Simulation summary

At the PET-OMat-S (machine-learned potential) level, CoNi2PdGe4 in Pm shows a volume of the conventional unit cell of 114.1 Å³ and a number of formula units Z of 1.

According to r²SCAN, Sr3Mg4ON4 in P2/m has a volume of the conventional unit cell of 177.1 Å³ and a number of atoms in the cell of 12.

At the LDA level, the rubidium calcium zinc fluoride Rb2CaZnF6 in P4/mmm shows a volume of the conventional unit cell of 148.2 Å³ and a number of atoms in the cell of 10.

At the PBEsol level, As4Cd2GeSn in P-42m shows a volume of the conventional unit cell of 212.8 Å³, a number of formula units Z of 1 and a volume per atom of 26.61 Å³.

At the r²SCAN level, the ytterbium molybdenum oxide Yb2Mo3O12 in P-42_1m shows a volume of the conventional unit cell of 555.2 Å³ and a number of atoms in the cell of 34.

At the r²SCAN level, the silver indium iodide Ag3In2I5 in C2/m shows a volume of the conventional unit cell (Z = 2) of 667.2 Å³.

At the r2SCAN+rVV10 level, the cesium ytterbium gallium sulfide CsYbGaS3 in Cmcm shows a volume of the conventional unit cell (24 atoms) of 655.0 Å³.

At the r²SCAN level, the sodium manganese nitride NaMn6N9 in P-62m shows a volume of the conventional unit cell of 199.5 Å³ and a number of atoms in the cell of 16.